{"compound": "Y3AlO6", "space_group": "Pnma, No. 62", "method": "HSE", "calculated smallest direct gap [eV]": 5.99, "calculated density [g/cc]": 4.55, "decomposition energy (negative if stable) [meV/atom]": 51}
{"compound": "ordered Hg0.25Zn0.75Se", "space_group": "P3m1, No. 156", "method": "Stillinger-Weber (force field)", "softest optical mode frequency at q = 0 (negative if unstable) [cm⁻¹]": 39.03}
{"compound": "Sc6NS5", "space_group": "C2/m, No. 12", "method": "r²SCAN", "L*": 69, "CIELAB a*": 4, "yellowness (b*)": 41, "chroma (C*ab)": 41}
{"compound": "In2SnS", "space_group": "I-42d, No. 122", "method": "HSE06 + spin-orbit coupling", "ratio of electrical conductivity to relaxation time at room temperature without doping [×10¹⁸ per Ω m s]": 0.019, "ratio of electrical conductivity to relaxation time at 600 K without doping [×10¹⁸ per Ω m s]": 0.46, "ratio of electrical conductivity to relaxation time at 900 K without doping [×10¹⁸ per Ω m s]": 1.5}